Simulation summary

HSE06@PBE predicts that SnGe2Se3 in P-3m1 (remark: doubtful: the step to a band edge, which was taken from another method's bands, may not hold here) has a calculated band gap of 0.00 eV.
r2SCAN+rVV10 predicts that SnBi2Po2Te2 in R-3m has a lowest optical vibration of 29 cm⁻¹ and a highest vibration at Γ, with the longitudinal shift of 133 cm⁻¹.
DFT (PBE) predicts that Sc2BSi2 in I4/mmm (remark: doubtful: it includes the strain energy of another functional's geometry) has an energy of formation of -0.08 eV per atom.
DFT (PBEsol) gives Hf2TaC2N in P-3m1 a resistivity at 300 K of 16.9 μΩ cm.
DFT (PBE) predicts that CsRhGe in P4/nmm has a volume of 37.1 Å³ per atom.
DFT (PBEsol) predicts that Cs2NaCeCl6 in Fm-3m has an energy to lift an f electron into the empty bands, in the Hubbard-I limit of 3.7 eV.
r2SCAN meta-GGA predicts that TlPb3O4 in P4mm has a volume of 20.1 Å³ per atom.
r2SCAN meta-GGA predicts that iridium disulphide in Pbcn has an energy of formation of -0.41 eV per atom. Measurements on IrS2 (Pnma) find a formation enthalpy of -138 kJ/mol.